DFT results

* tetragonal Au2CuPbS4 [I-42m, #121]: r2SCAN meta-GGA (remark: doubtful: it includes the strain energy of another functional's geometry) E_f -0.10 eV/atom
* dolomite calcium magnesium carbonate [R-3, #148], Cl on the O site, at the chemical potential limit most favorable to the defect: r²SCAN with HSE06 band edges formation energy at the VBM for charge state +1 -0.35 eV, formation energy at the VBM for charge state 0 3.93 eV, formation energy at the VBM for charge state -1 8.51 eV
* half-Heusler ScNiSb: the relaxation of a second structure type (r²SCAN) DFT energy gap difference (PbFCl-type minus starting phase) -0.36 eV, relative volume change on going to the PbFCl-type phase -0.80 %
* cubic HoRh [Pm-3m, #221]: r2SCAN meta-GGA CIELAB lightness L* 73, CIE 1976 b* coordinate 15, C* value in CIELAB color space 17
* monoclinic lithium guanidinate [P2_1/c, #14]: r²SCAN+rVV10 linear strain along a (%) per 1% increase in volume 0.44, Δb/b (%) per 1% ΔV/V 0.37, % change in c per 1% change in cell volume 0.20
* Nd5Tc2O12 [C2/m]: r²SCAN shifted to the HSE06 gap long-wavelength refractive index 2.47, ε_inf 6.12, real part of the complex refractive index at 589 nm 2.20, zero-frequency electronic birefringence Δn(0) 0.770, Δn(589 nm) 0.298, direct absorption edge (α = 1 μm⁻¹) 1.24 eV
* cubic CsBe2F5 [P4_132, #213]: r2SCAN meta-GGA energy above the convex hull 0.0 meV per atom, atomization energy per atom 5.03 eV/atom, D_calc 3.32 g/cc
* monoclinic Na2MgSi5O12 [P2/c, #13], Ca on the Na site, 2f site at (0.5, 0.46, 0.25), at the chemical potential limit giving the lowest defect formation energy: r²SCAN with HSE06 band edges (remark: further charges may be stable) formation energy at the VBM for charge state +1 -3.61 eV, formation energy at the VBM for charge state -1 8.33 eV